| crystal | space group | case | method | remark | result |
|---|---|---|---|---|---|
| CoNbO4 | C2/m | Co vacancy, in equilibrium with the phases into which the crystal would decompose | r²SCAN with HSE06 band edges | - | formation energy (charge -2, Fermi level at VBM) 6.89 eV; formation energy (charge -3, Fermi level at VBM) 9.40 eV |
| 1T-HfSe2 | P-3m1 | Br on Se's site, in the growth that favours it most | r²SCAN+rVV10 with HSE06 band edges | further charges may be stable | formation energy (charge +1, Fermi level at VBM) -0.94 eV; formation energy (charge 0, Fermi level at VBM) 0.20 eV |
| Ba4B2ON4 | Cmce | Ba vacancy, site 8f at 0 0.19 0.31, in the growth that favours it most | r²SCAN with HSE06 band edges | - | formation energy (charge +4, Fermi level at VBM) 2.01 eV; formation energy (charge +3, Fermi level at VBM) 2.38 eV; formation energy (charge +1, Fermi level at VBM) 3.30 eV; formation energy (charge -2, Fermi level at VBM) 6.22 eV |
| ordered Mg0.5Zn0.5Se | P3m1 | Al atom occupying a Zn lattice site, in the growth that favours it most | r²SCAN+rVV10 with HSE06 band edges | - | formation energy (charge +1, Fermi level at VBM) -1.81 eV; formation energy (charge 0, Fermi level at VBM) 0.93 eV |
| Ag3BiO3 | I4_1 | Ag on the Bi site, site 8b at 0.1 0.78 0.63, in equilibrium with the phases into which the crystal would decompose | r²SCAN with HSE06 band edges | - | formation energy (charge -2, Fermi level at VBM) 3.19 eV; formation energy (charge -3, Fermi level at VBM) 5.97 eV; formation energy (charge -4, Fermi level at VBM) 8.57 eV |
| CsBiF6 | R-3 | native F interstitial, in the growth that favours it most | r²SCAN with HSE06 band edges | - | formation energy (charge +1, Fermi level at VBM) 0.40 eV; formation energy (charge 0, Fermi level at VBM) 1.86 eV; formation energy (charge -1, Fermi level at VBM) 5.09 eV |
| YOF | Pnma | native F interstitial, in the growth that favours it most | r²SCAN with HSE06 band edges | further charges may be stable | formation energy (charge 0, Fermi level at VBM) 2.27 eV; formation energy (charge -1, Fermi level at VBM) 3.44 eV |
| ZnInGaO4 | R3m | Mg atom occupying a Zn lattice site, in the growth that favours it most | r²SCAN with HSE06 band edges | - | formation energy (charge 0, Fermi level at VBM) -0.04 eV |